Computed values

## monoclinic CaMoF5 (calcium molybdenum fluoride) (space group C2/c, no. 15)
DFT-PBE results
unit cell volume (Z = 4): 455.0 Å³